Simulation summary

compound & space group & case & lab value & theory & remark & result \\
\hline
Ba4TeSeH4 & Cmmm & - & - & GLLB-SC & doubtful & directionally averaged hole effective mass (harmonic mean) 1.777 m0 \\
SrPd2SiAs & I4mm & - & - & r²SCAN & without LO-TO splitting & top zone-centre optical mode 305 cm⁻¹ \\
ordered Mg$_{0.25}$Zn$_{0.75}$Ag & Pmm2 & - & - & r²SCAN & - & ε$_2$ at 0.5 eV excluding the intraband (Drude) term 60; ε$_2$ at 0.75 eV excluding the intraband (Drude) term 24; ε$_2$ at 1 eV excluding the intraband (Drude) term 16; ε$_2$ at 1.25 eV excluding the intraband (Drude) term 13; ε$_2$ at 1.5 eV excluding the intraband (Drude) term 13; ε$_2$ at 2 eV excluding the intraband (Drude) term 12 \\
Zr2CrAg & P4/mmm & - & - & MACE-MPA-0 (machine-learned potential) & doubtful: it relaxed to a cell whose proportions differ from the given one's by over 8% & G$_H$ 33.47 GPa; E$_{VRH}$ 89.46 GPa; elastic stiffness c11 156.2 GPa; elastic stiffness c12 46.41 GPa; elastic stiffness c13 72.25 GPa; elastic stiffness c33 125.0 GPa \\
Rb2NiPt2S4 & Fmmm & - & - & r²SCAN & - & r2SCAN E$_g$ w/o SOC 0.99 eV \\
BaTaSbO6 & P-31c & holes & - & r2SCAN + SOC & - & maximum PF/τ at room temperature 9.2 ×10¹⁰ W/(m K² s); maximum PF/τ at 600 K 14 ×10¹⁰ W/(m K² s); maximum PF/τ at 900 K 15 ×10¹⁰ W/(m K² s) \\
RaGdCuO$_2$(BO$_3$) & P4bm & - & - & r2SCAN+U & - & mean Bader atomic volume of radium 24.9 Å^3; mean Bader atomic volume of gadolinium 14.0 Å^3; mean Bader atomic volume of copper 10.0 Å^3; mean Bader atomic volume of boron 1.4 Å^3; mean Bader atomic volume of oxygen 13.0 Å^3 \\
high-temperature clinoenstatite (MgSiO3) & C2/c & Cl on O's site, site 8f at 0.12 0.25 0.16, in the growth that favours it most & - & r2SCAN with HSE06 band edges & further charges may be stable & formation energy E$_f$ of the defect with charge +1 for a Fermi level at the top of the valence band -1.62 eV; formation energy E$_f$ of the defect with charge 0 for a Fermi level at the top of the valence band 3.79 eV; formation energy E$_f$ of the defect with charge -1 for a Fermi level at the top of the valence band 9.01 eV \\
ReTe$_2$Cl$_{12}$ & P$\bar{1}$ & - & - & r2SCAN+rVV10 & - & separation of the two highest valence bands in the VBM spin channel 0.05 eV \\
MnPt5As & P4/mmm & - & - & r²SCAN & - & bulk modulus B$_0$ 210 GPa \\
graphite (C) & P6$_3$/mmc & - & a = 2.46, c = 6.708 Å (2H graphite) & PBE+D3 & - & cell parameter a 2.465 Å; unit-cell parameter c 6.742 Å \\
RbLiTiS$_3$ & C2/c & - & - & r²SCAN & - & E$_f$ -1.58 eV/atom \\